DFT (r2SCAN) gives tetragonal Ga5ZnSc2 (No. 123) a conventional cell volume (Z = 1) of 132.9 Å³.
LAK predicts that Pd2PtIn3 (P-3m1) has a conventional cell volume of 113.5 Å³, a number of formula units Z of 1 and a volume per atom of 18.91 Å³.
optB88-vdW gives Ba2SrO3 (P-3m1) a conventional cell volume of 119.3 Å³ and a number of atoms in the cell of 6.
vdW-DF-cx predicts that Ti2Mo (C2/m) has a conventional cell volume of 95.51 Å³, a number of atoms in the cell of 6 and a volume per atom of 15.92 Å³.